Calculated properties

AgScS2 (space group P-3m1), Ag(Sc), in the growth limit that most favours this defect by r²SCAN with HSE06 band edges (remark: further charges may be stable) → defect formation energy ΔH_D,q (q = 0, E_F = E_V) 1.52 eV, defect formation energy ΔH_D,q (q = -1, E_F = E_V) 1.64 eV, defect formation energy ΔH_D,q (q = -2, E_F = E_V) 2.43 eV
Y3Pd4 (space group R-3) by r2SCAN meta-GGA → ħω_ph at 50% of cumulative ρ(77 K) 8.6 meV
Fe3Ni (space group P2/m), -1% uniaxial strain parallel to [100] by MEAM (force field) → V/N 11.6 A^3/atom
CoGaRhO4 (space group P4122) by r²SCAN+U → formation energy relative to the convex hull 33 meV per atom, density ρ 6.60 g/cm³